zirconium titanium nitride (Zr₃Ti₂N₅) (Immm, no. 71), (010)-oriented surface, 8.9 Å film
functional: DFT-HSE06
remark: doubtful: it includes the strain energy of another functional's geometry
surface energy: 1.46 J/m2

zinc rhodium oxide spinel, Cl-for-O substitution
functional: r2SCAN with HSE06 band edges
transition level above valence band (+1/0): 2.27 eV
transition level below conduction band (+1/0): 0.63 eV
transition level above valence band (0/-1): 2.50 eV
transition level below conduction band (0/-1): 0.40 eV

Cs2Al2O(PO4)2 (P-1)
functional: DFT-r2SCAN
electron density of states mass: 0.46 m_e
effective density of conduction states at 300 K: 7.9e+18 per cm³
distance to the next conduction band: 1.88 eV
hole mass: 12 m_e
hole density of states mass: 11 m_e
effective density of valence states at 300 K: 8.6e+20 per cm³

RhSi2O(PO4)3 (P321)
functional: DFT-r2SCAN
hole Frohlich coupling: 6.32
mean longitudinal polar phonon: 102 meV

GaV2O5 (P-1)
functional: DFT-r2SCAN
nearest neighbours (V–O): 1.76 Å
nearest neighbours (Ga–O): 1.80 Å

CuHg₂BS₄ (I4̄, no. 82), (100)-oriented surface, top layer S, then S
functional: DFT-r2SCAN
tensile surface stress averaged over directions: 0.3 N/m

NaRhO2 (P63/mmc)
functional: r2SCAN+rVV10
net moment: 0.00 μB/atom

ZrNF (P21/m)
functional: DFT-r2SCAN
net moment: 0.00 μB/atom

barium silver aluminum sulfide (BaAg₂AlS₄) (I222, no. 23)
functional: DFT-PBEsol
bulk modulus: 56 GPa

antiperovskite Ca₃SnO (Pm3̄m, no. 221), (210)-oriented surface, top layer Ca₂O, then CaSn, from the bulk band edges
functional: DFT-r2SCAN
surface ionization energy: 2.43 eV

sodium trivanadate (P2₁/m, no. 11)
functional: r2SCAN+rVV10
energy of formation: -2.53 eV/atom

CdS(110) (F4̄3m)/BaTiO₃(010) (Amm2)
functional: r2SCAN+rVV10
work of separation: 1.17 J/m²
shortest distance across: 2.55 Å
interface dipole: 1.03 eV